Formula	Space group	Case	Method	Remark	Result
Cr<sub>2</sub>V	Fd-3m	-	HSE03	-	volume 12.1 Å³ per atom
Zr2Rh3Ge	P63/mmc	-	DFT (r2SCAN)	-	interband ε2 (0.5 eV) 73; interband ε2 (0.75 eV) 46; interband ε2 (1 eV) 34; interband ε2 (1.25 eV) 46; interband ε2 (1.5 eV) 40; interband ε2 (2 eV) 27
NbInO<sub>3</sub>	R-3	-	r²SCAN+rVV10	-	mean on site force constant (In) 44 N/m; mean on site force constant (Nb) 479 N/m; mean on site force constant (O) 200 N/m
Co<sub>2</sub>Ca<sub>4</sub>BaN<sub>4</sub>	P4/ncc	at 300 kelvin	DFT (r2SCAN)	-	lattice thermal conductivity within one 100 nm grain (a) 2.2 W/(m K); lattice thermal conductivity within one 100 nm grain (b) 2.2 W/(m K); lattice thermal conductivity within one 100 nm grain (c) 3.7 W/(m K)
Cs2UO4	I4/mmm	at 300 K	DFT (r2SCAN)	-	median speed (heat carriers along the best direction) 1.8 km/s; median lifetime (heat carriers along the best direction) 6.9 ps
SnCdCuRb<sub>4</sub>Sb	Pmma	-	DFT (r2SCAN)	-	density 4.02 g/cm³; energy above competing phases 46 meV/atom; cohesive energy 2.05 eV/atom
Li<sub>2</sub>SiWO<sub>6</sub>	R3	-	DFT (LDA)	-	calculated band gap 3.14 eV
ZnGaInO<sub>4</sub>	P2/m	pair made of the zinc vacancy and gallium-site silicon, long-range-ordered alloy	DFT (r2SCAN)	the host may rearrange around Si_Ga–v_Zn(+2); a lower state of Si_Ga–v_Zn(+2) may be missing	transition level above valence band (+2/-1) -0.05 eV